First-principles data

We ran r2SCAN+D3(BJ) on Al2Te3 (space group I41md) and found that its cell volume V (20 atoms) is 692.3 Å³. We ran SOGGA on AlRe2 (space group I4/mmm) and found that its cell volume V (6 atoms) is 84.12 Å³. We ran r2SCAN on MgCd4Se4Te (space group Imm2) and found that its cell volume V (20 atoms) is 592.7 Å³. When alpha-Pt3Nb is calculated with PBEsol, the cell volume V (Z = 2) is 122.8 Å³ and the volume per atom is 15.35 Å³. We ran PBE on high-temperature clinoenstatite (MgSiO3) (space group C2/c) and found that its cell volume V is 445.5 Å³, its number of formula units Z is 8 and its volume per atom is 11.14 Å³. When BiYLi2S4 (space group C2/m) is calculated with revPBE, the cell volume V (16 atoms) is 350.7 Å³ and the volume per atom is 21.92 Å³. When MoHfS4 (space group Pm) is calculated with PBE+D3(BJ), the cell volume V (Z = 1) is 112.4 Å³. When MoNb2Ti3 (space group P3m1) is calculated with r2SCAN, the cell volume V (6 atoms) is 101.8 Å³. When FeC2 (space group P-6m2) is calculated with r2SCAN, the cell volume V is 22.74 Å³ and the number of atoms in the cell is 3. We ran PBEsol+U on Cu6PbWSe8 (space group F-43m) and found that its cell volume V is 1441 Å³, its number of formula units Z is 4 and its volume per atom is 22.51 Å³. We ran r2SCAN on Li2ZrWO6 (space group R3) and found that its cell volume V (hexagonal axes) is 321.6 Å³ and its number of formula units Z is 3. When Ag2ZrSeS2 (space group C2/m) is calculated with r2SCAN, the cell volume V (Z = 4) is 550.8 Å³. We ran PET-OMAD-S (machine-learned potential) on Sc4As2PS (space group Imma) and found that its cell volume V (Z = 4) is 599.2 Å³. We ran r2SCAN+rVV10 on Ba3PCl3 (space group Pm-3m) and found that its cell volume V (Z = 1) is 257.2 Å³ and its volume per atom is 36.75 Å³. When NiPd2Co (space group Pmm2) is calculated with PBEsol, the cell volume V is 50.72 Å³, the number of atoms in the cell is 4 and the volume per atom is 12.68 Å³. When PtRhWV (space group Pmmm) is calculated with mBEEF, the cell volume V (Z = 1) is 55.76 Å³. When GeSiC2 (space group R3m) is calculated with BLYP, the cell volume V (hexagonal axes) is 140.7 Å³ and the number of formula units Z is 3. When HfTiGe2C4 (space group P3m1) is calculated with r2SCAN, the cell volume V is 106.4 Å³ and the number of formula units Z is 1. When GaInK2S4 (space group Pc) is calculated with PBEsol, the cell volume V (16 atoms) is 426.3 Å³ and the volume per atom is 26.64 Å³. We ran r2SCAN+rVV10 on BiIn13Ba2Te2 (space group Cmcm) and found that its cell volume V is 2187 Å³ and its number of formula units Z is 4. When A15 AuNb3 is calculated with r2SCAN+D4, the cell volume V (Z = 2) is 141.3 Å³. We ran MS-PBEl on η-Sn4Au (space group Ccce) and found that its cell volume V is 503.3 Å³ and its number of formula units Z is 4. When alpha-Ge is calculated with rVV10, the cell volume V (8 atoms) is 196.0 Å³. When Ca2In6SiGe (space group Amm2) is calculated with PBEsol, the cell volume V (20 atoms) is 516.9 Å³.